crystal, space group, theory, remark, result
HoSe₄Tl₂Y, P2/m, r²SCAN+rVV10 shifted to the HSE06 gap, -, refractive index at 589 nm (along b) 2.91; refractive index at 589 nm (along a) 2.91; refractive index at 589 nm (perpendicular to the ab plane) 3.04
AsSc₂Te, R3̄m, DFT-PBEsol, -, "density of states within about 0.2 eV of the Fermi level 0.446 states/eV per atom; mean Fermi velocity 4.928 10⁵ m/s; Drude plasma energy (mean over directions) 3.881 eV; Drude plasma energy (in the basal plane) 4.345 eV; Drude plasma energy (along c) 2.726 eV; resistivity times mean free path, ρλ (mean over directions) 17.54 10⁻¹⁶ Ω m²"
Sr2Pd6GaSn, C2/m, DFT-r2SCAN, -, field gradient Vzz (Sr) 0.71 ×10²¹ V/m²; field gradient's asymmetry (Sr) 0.86; quadrupole coupling size (Sr) 5.23 MHz; highest NQR line (Sr) 0.816 MHz; field gradient Vzz (Ga) -13.0 ×10²¹ V/m²; field gradient's asymmetry (Ga) 0.04
PbHfO3/La0.5Bi0.5In0.5Lu0.5O3 on La0.5Bi0.5In0.5Lu0.5O3(001), -, a dielectric-dependent hybrid + SOC, this method failed a lab check: barrier for electrons, electron barrier from the first layer into the second 0.778 eV